Calculated properties

Calculations on the O interstitial (O(i)) in hexagonal ordered Hf0.75Zr0.25N (P63/mmc, No. 194) with r²SCAN yield a binding energy of a single interstitial O atom of 1.80 eV, a volume occupied by a single inserted O atom of 10.3 Å3 and a net spin moment change of the simulation cell after inserting one oxygen atom of 0.00 μ_B.